Computed values

Compound & Symmetry & Method & Result \\
\hline
InSb & No. 123 & PET-MAD-S 1.6 (machine-learned potential) & unit cell volume (Z = 1) 57.23 Å³ \\
BaGeSi & No. 187 & SCAN & unit cell volume (Z = 1) 80.47 Å³ \\
KBaScGe$_2$O$_7$ & No. 2 & r2SCAN meta-GGA & unit cell volume (Z = 2) 356.4 Å³ \\
CsGeF3 & R3c & SevenNet-0 (machine-learned potential) & unit cell volume (hexagonal axes) 692.4 Å³; number of formula units Z 6 \\
BaZrS$_3$ & No. 194 & DFT (PBEsol) & unit cell volume 244.2 Å³; number of formula units Z 2; volume per atom 24.42 Å³ \\
NaUBrCl$_4$ & No. 12 & r2SCAN+U & unit cell volume (28 atoms) 1016 Å³ \\
CrPt$_3$ & No. 194 & r2SCAN meta-GGA & unit cell volume 236.8 Å³; number of formula units Z 4 \\
Pr$_3$RuI$_3$ & No. 11 & r2SCAN meta-GGA & unit cell volume 510.9 Å³; number of formula units Z 2; volume per atom 36.49 Å³ \\
Mn3SnGe2 & P6/mmm & TM & unit cell volume (6 atoms) 92.92 Å³ \\
MgCd$_3$S$_4$ & No. 156 & PET-OMat-S (machine-learned potential) & unit cell volume (8 atoms) 203.2 Å³ \\
Ti3Pd2Zn & P4mm & r2SCAN meta-GGA & unit cell volume (6 atoms) 92.97 Å³; volume per atom 15.50 Å³ \\
Ag$_3$SbO$_3$ & No. 148 & r2SCAN+rVV10 & unit cell volume (hexagonal axes, 42 atoms) 630.4 Å³ \\
Ge$_7$Si & No. 156 & GFN1-xTB (tight binding) & unit cell volume 192.2 Å³; number of atoms in the cell 8; volume per atom 24.03 Å³ \\
LiZnRhF6 & P42nm & r2SCAN meta-GGA & unit cell volume (Z = 2) 200.9 Å³ \\
Zr$_3$Zn$_4$Si$_2$ & No. 189 & PET-OMAD-S (machine-learned potential) & unit cell volume (Z = 1) 145.0 Å³; volume per atom 16.11 Å³ \\
VGe$_2$ & No. 70 & PET-OMAD-S (machine-learned potential) & unit cell volume (Z = 8) 341.8 Å³; volume per atom 14.24 Å³ \\
Mo2P3 & P-6m2 & r2SCAN meta-GGA & unit cell volume (Z = 1) 77.90 Å³ \\
fergusonite YNbO$_4$ & - & r2SCAN+rVV10 & unit cell volume (Z = 4) 292.3 Å³ \\
In3Ga2P3Sb2 & F222 & r2SCAN meta-GGA & unit cell volume 1076 Å³; number of formula units Z 4 \\
monoclinic NaHO & No. 11 & DFT-LDA & unit cell volume 56.95 Å³; number of atoms in the cell 6 \\
NaCeSeS & No. 160 & r2SCAN+rVV10 & unit cell volume (hexagonal axes, 12 atoms) 310.8 Å³; volume per atom 25.90 Å³ \\
B1 CsF & - & WC & unit cell volume 213.2 Å³; number of formula units Z 4 \\
LiSrPdAs2 & I-4m2 & r2SCAN meta-GGA & unit cell volume (10 atoms) 196.7 Å³; volume per atom 19.67 Å³ \\
Ba$_2$Bi$_2$O$_5$ & No. 62 & r2SCAN meta-GGA & unit cell volume 773.5 Å³; number of formula units Z 4 \\
Ag$_4$Pd$_4$Ge & No. 139 & PET-OMat-S (machine-learned potential) & unit cell volume (18 atoms) 294.9 Å³ \\
LiAg$_3$ & No. 194 & DFT (PBE) & unit cell volume (8 atoms) 137.7 Å³ \\
RbCu5S3 & Pmma & r2SCAN meta-GGA & unit cell volume 324.4 Å³; number of formula units Z 2 \\
RbOsF6 & R-3m & HSE12 & unit cell volume (hexagonal axes) 421.3 Å³; number of formula units Z 3 \\
NbSb$_2$ & No. 12 & r2SCAN meta-GGA & unit cell volume (12 atoms) 274.6 Å³ \\
Ta$_3$W$_3$Cr$_2$ & No. 71 & HSE06 hybrid DFT & unit cell volume 248.6 Å³; number of atoms in the cell 16 \\
PbTiS$_3$ & No. 99 & DFT (PBEsol) & unit cell volume (5 atoms) 114.5 Å³; volume per atom 22.90 Å³ \\
U2Co2Sn & P4/mbm & SevenNet-0 (machine-learned potential) & unit cell volume 182.5 Å³; number of formula units Z 2 \\